{"compound": "Mg2ZnAs2", "space_group": "Ibam, #72", "method": "r2SCAN", "cell length a [angstrom]": 6.478, "cell parameter along the b axis [angstrom]": 10.99, "cell parameter along the c axis [angstrom]": 5.531, "density [g cm⁻³]": 4.451, "mean distance to the closest neighbouring atom [angstrom]": 2.589, "shortest As–X distance (X in the first shell) [angstrom]": 2.534}
{"compound": "TlAgNpCl6", "space_group": "P-31c, #163", "method": "r2SCAN+rVV10 shifted to the HSE06 gap", "zero-frequency electronic refractive index": 1.87, "electronic dielectric constant": 3.50, "n(589 nm)": 1.94, "long-wavelength refractive-index anisotropy": 0.006, "birefringence (λ = 589 nm)": 0.015, "photon energy hν at the 1 per micron onset of direct absorption [eV]": 2.65}
{"compound": "HfNbNiGe2", "space_group": "C2/m, #12", "method": "r2SCAN", "L*": 76, "CIE a*": -1, "CIELAB b*": 2, "C*ab": 2}
{"compound": "ZnIn2Te4", "space_group": "I-4, #82", "method": "LAK", "cell length a [angstrom]": 6.327, "cell parameter along the c axis [angstrom]": 12.768, "experimental value": "a = 6.122, c = 12.24 Å (defect chalcopyrite, 298 K)"}
{"compound": "ScInTe3", "space_group": "Cmc21, #36", "system": "at 300 kelvin", "method": "r2SCAN+rVV10", "lattice thermal conductivity κL [W/m-K]": 2.5, "κ_lat without phonon-isotope scattering [W/m-K]": 2.6, "κph with boundary scattering for 100 nm grains [W/m-K]": 1.6, "lattice thermal diffusivity αL [mm²/s]": 2.1, "constant-volume heat capacity [MJ/(m³ K)]": 1.21, "heat-capacity-weighted mean anharmonic linewidth relative to frequency (%)": 1.7}
{"compound": "Mn2FeGaO6", "space_group": "P1", "method": "r2SCAN+U and HSE06", "maximum thickness-shear electromechanical coupling coefficient k² [%]": 13.2, "maximum effective transverse piezoelectric stress constant of a clamped thin film [C/m²]": 1.63, "maximum piezoelectric energy-harvesting figure of merit (FOM) [GPa]": 17.1}
{"compound": "CrCo2Rh", "space_group": "I-4m2, #119", "method": "r2SCAN", "mean atoms-in-molecules (AIM) basin volume for Cr [Å³]": 10.0, "mean atoms-in-molecules (AIM) basin volume for Co [Å³]": 11.5, "mean atoms-in-molecules (AIM) basin volume for Rh [Å³]": 16.1}
{"compound": "Li3Tl2Br5", "space_group": "C2/m, #12", "system": "biaxial ε∥ = +1%, (001) plane", "method": "HSE06", "calculated electronic band gap [eV]": 4.0}